Calculated properties

According to DFT (r2SCAN), Ba2Pt4In3Ge (P-4m2) has an energy above the ground-state hull of 61 meV atom⁻¹, a cohesive energy (E_coh) of 4.56 eV per atom, a Fermi-level density of states of 0.48 per eV per atom, an unrenormalized Sommerfeld coefficient γ0 of 11.4 mJ/(mol K²), a density of 10.32 g/cm³ and a ΔHf (incl. SOC) of -0.734 eV per atom.
According to PBEsol+DMFT, V3S5Se (P3m1) (on the lattice of Mo3S5Se) has a Sommerfeld coefficient of 36.945 mJ/(mol K²).
According to DFT (r2SCAN), Tm(SeO₃)F (P2₁/c) has a lattice vibrational entropy at 50 K of 10.8 J/(mol K), a lattice vibrational entropy at 100 K of 37.2 J/(mol K), a lattice vibrational entropy at 200 K of 90.6 J/(mol K), a lattice vibrational entropy at 298 K of 133.2 J/(mol K), a lattice vibrational entropy at 600 K of 223.8 J/(mol K) and a lattice vibrational entropy at 1000 K of 297.0 J/(mol K).
According to DFT (r2SCAN), Sc2CoAl4Ge2 (I4/mmm) has an energy above the ground-state hull of 0.0 meV atom⁻¹, a cohesive energy (E_coh) of 4.50 eV per atom, a Fermi-level density of states of 0.22 per eV per atom, an unrenormalized Sommerfeld coefficient γ0 of 4.68 mJ/(mol K²) and a density of 4.41 g/cm³.
According to DFT (r2SCAN), TiNbPt₂ (Cmmm) has an energy above the ground-state hull of 31 meV atom⁻¹, a cohesive energy (E_coh) of 6.45 eV per atom, a Fermi-level density of states of 0.58 per eV per atom, an unrenormalized Sommerfeld coefficient γ0 of 5.44 mJ/(mol K²), a density of 13.97 g/cm³ and a ΔHf (incl. SOC) of -0.820 eV per atom.
According to DFT (r2SCAN), Dy₂Ni₃Si₅ (Ibam) has an energy above the ground-state hull of 0.0 meV atom⁻¹, a Fermi-level density of states of 0.24 per eV per atom, an unrenormalized Sommerfeld coefficient γ0 of 5.6 mJ/(mol K²) and a density of 7.20 g/cm³.
According to r2SCAN+rVV10, Ba₂InAlSe₅ (Cmc2₁) has a lattice vibrational entropy at 50 K of 61.2 J/(mol K), a lattice vibrational entropy at 100 K of 153.0 J/(mol K), a lattice vibrational entropy at 200 K of 281.7 J/(mol K), a lattice vibrational entropy at 298 K of 365.4 J/(mol K), a lattice vibrational entropy at 600 K of 518.4 J/(mol K) and a lattice vibrational entropy at 1000 K of 631.8 J/(mol K).
According to DFT (r2SCAN), LaMgFeAl₂ (P4/mmm) has an energy above the ground-state hull of 150 meV atom⁻¹, a cohesive energy (E_coh) of 3.69 eV per atom, a Fermi-level density of states of 0.31 per eV per atom, an unrenormalized Sommerfeld coefficient γ0 of 3.60 mJ/(mol K²) and a density of 4.33 g/cm³.
At the r2SCAN+U level, Ag₅V₁₂O₃₂ (Cm) shows an energy above the ground-state hull of 1 meV atom⁻¹, a Fermi-level density of states of 0.06 per eV per atom, an unrenormalized Sommerfeld coefficient γ0 of 6.9 mJ/(mol K²) and a density of 4.47 g/cm³.
At the DFT (r2SCAN) level, Au₂ZrGa (I4/mmm) shows an energy above the ground-state hull of 90 meV atom⁻¹, a cohesive energy (E_coh) of 4.31 eV per atom, a Fermi-level density of states of 0.46 per eV per atom, an unrenormalized Sommerfeld coefficient γ0 of 4.28 mJ/(mol K²), a density of 12.68 g/cm³ and a ΔHf (incl. SOC) of -0.486 eV per atom.
At the DFT (r2SCAN) level, Ca2GeO4 (P21/c) shows a lattice vibrational entropy at 50 K of 7.7 J/(mol K), a lattice vibrational entropy at 100 K of 34.3 J/(mol K), a lattice vibrational entropy at 200 K of 94.5 J/(mol K), a lattice vibrational entropy at 298 K of 144.2 J/(mol K), a lattice vibrational entropy at 600 K of 249.9 J/(mol K) and a lattice vibrational entropy at 1000 K of 334.6 J/(mol K).
At the r2SCAN, harmonic level, Mg₂HgTe₃ (Cc) shows a ratio of the frequencies just above and just below the lowest phonon gap in r2SCAN (1 for a gapless spectrum) of 1.77, a phonon zero-point energy computed with the r2SCAN functional of 24.7 meV atom⁻¹ and a S_vib(298 K, r2SCAN) of 259.8 J/(mol K).
At the PBEsol+DMFT level, Nb₂Mo₂CN₂ (Imm2) shows a Sommerfeld coefficient of 8.064 mJ/(mol K²).
According to DFT (r2SCAN), Zr2FeGe (P21/m) has an energy above the ground-state hull of 150 meV atom⁻¹, a cohesive energy (E_coh) of 5.47 eV per atom, a Fermi-level density of states of 0.53 per eV per atom, an unrenormalized Sommerfeld coefficient γ0 of 4.96 mJ/(mol K²) and a density of 7.08 g/cm³.
At the DFT (r2SCAN) level, Sc₂Ni₆P₅ (I4/mmm) shows an energy above the ground-state hull of 15 meV atom⁻¹, a cohesive energy (E_coh) of 4.97 eV per atom, a Fermi-level density of states of 0.44 per eV per atom, an unrenormalized Sommerfeld coefficient γ0 of 13.7 mJ/(mol K²) and a density of 6.03 g/cm³.
According to DFT (r2SCAN), antiperovskite Y₃AlC has a mean linear thermal expansivity at 300 K of 7.259 ppm/K, a macroscopic Grüneisen parameter at 300 K of 1.143, a Cp(300 K) of 113.25 J/(mol K) and an entropy at 298.15 K of 151.85 J/(mol K).
According to PBEsol+DMFT, the (100) surface plane of TiAgIn (C2/m) (14.3 Å film) has a Sommerfeld coefficient of 14.358 mJ/(mol K²).
According to DFT (r2SCAN), La2GeSi2 (Cmcm) has an energy above the ground-state hull of 16 meV atom⁻¹, a cohesive energy (E_coh) of 5.01 eV per atom, a Fermi-level density of states of 0.49 per eV per atom, an unrenormalized Sommerfeld coefficient γ0 of 5.85 mJ/(mol K²) and a density of 5.65 g/cm³.
At the DFT (r2SCAN) level, VMnRuGa (P4mm) shows an energy above the ground-state hull of 95 meV atom⁻¹, a cohesive energy (E_coh) of 4.60 eV per atom, a Fermi-level density of states of 0.63 per eV per atom, an unrenormalized Sommerfeld coefficient γ0 of 5.96 mJ/(mol K²) and a density of 8.44 g/cm³.
According to DFT (r2SCAN), CrGa₂ (P4/mmm) has an energy above the ground-state hull of 37 meV atom⁻¹, a cohesive energy (E_coh) of 3.13 eV per atom, a Fermi-level density of states of 0.50 per eV per atom, an unrenormalized Sommerfeld coefficient γ0 of 3.51 mJ/(mol K²) and a density of 6.18 g/cm³.
At the r2SCAN+rVV10 level, amorphous Si92Zr8 oxynitride with 17% N (remark: a learned potential made the glass) shows a vibrational entropy (300 K) of 1.60 k_B per atom and a zero-point energy (ZPE) of 103 meV atom⁻¹.
At the r2SCAN+rVV10 level, Ti(IO₃)₄ (P-1) shows a molar heat capacity at constant volume at 50 K of 76 J/(mol K), a molar heat capacity at constant volume at 100 K of 160 J/(mol K), a molar heat capacity at constant volume at 200 K of 265 J/(mol K), a molar heat capacity at constant volume at 298 K of 323 J/(mol K), a molar heat capacity at constant volume at 600 K of 391 J/(mol K) and a molar heat capacity at constant volume at 1000 K of 411 J/(mol K).
According to PBEsol+DMFT, Hf3VSe8 (R-3m) has a Sommerfeld coefficient of 30.48 mJ/(mol K²).
According to PBEsol+DMFT, Zr2TaVGe2 (Immm) has a Sommerfeld coefficient of 8.502 mJ/(mol K²).
At the PBEsol+DMFT level, Sr₂RhPtSi₂ (P-4m2) (on the lattice of Sr2RhCoSi2) shows a Sommerfeld coefficient of 4.770 mJ/(mol K²).
According to DFT (r2SCAN), Rb₃Ru₂O₈ (R-3m) has an energy above the ground-state hull of 0.0 meV atom⁻¹, a cohesive energy (E_coh) of 4.28 eV per atom, a Fermi-level density of states of 0.74 per eV per atom, an unrenormalized Sommerfeld coefficient γ0 of 22.8 mJ/(mol K²) and a density of 4.06 g/cm³.
According to DFT (r2SCAN), Ba3Ta6Si4O26 (P-62m) has a molar heat capacity at constant volume at 50 K of 129 J/(mol K), a molar heat capacity at constant volume at 100 K of 316 J/(mol K), a molar heat capacity at constant volume at 200 K of 566 J/(mol K), a molar heat capacity at constant volume at 298 K of 702 J/(mol K), a molar heat capacity at constant volume at 600 K of 874 J/(mol K) and a molar heat capacity at constant volume at 1000 K of 932 J/(mol K).
At the r2SCAN+rVV10 level, TlCuTe (P-6m2) shows an energy above the ground-state hull of 50 meV atom⁻¹, a cohesive energy (E_coh) of 3.16 eV per atom, a Fermi-level density of states of 0.16 per eV per atom, an unrenormalized Sommerfeld coefficient γ0 of 1.17 mJ/(mol K²), a density of 8.04 g/cm³ and a ΔHf (incl. SOC) of -0.123 eV per atom.
At the PBEsol+DMFT level, TaW₂MoN₄ (Pmm2) shows a Sommerfeld coefficient of 8.256 mJ/(mol K²).
At the PBEsol+DMFT at 600 K with a fixed double counting level, Ti3NbC4 (Cmmm) shows a proportion of states on the magnetic ions at the poorer edge of the DMFT band gap, defined as 0 if the gap is absent or set by a broad band of 0.00 % and an electronic heat capacity coefficient by DMFT of 4.8 mJ/(mol K²).
At the DFT (r2SCAN) level, CaAuIn₄ (Cmcm) shows an energy above the ground-state hull of 20 meV atom⁻¹, a cohesive energy (E_coh) of 2.95 eV per atom, a Fermi-level density of states of 0.25 per eV per atom, an unrenormalized Sommerfeld coefficient γ0 of 3.54 mJ/(mol K²), a density of 7.85 g/cm³ and a ΔHf (incl. SOC) of -0.444 eV per atom.
At the PBEsol+DMFT level, Mo₂V₂FeCoGa₂ (P-4m2) (on the lattice of Mo2Mn2FeCoGa2) shows a Sommerfeld coefficient of 48.072 mJ/(mol K²).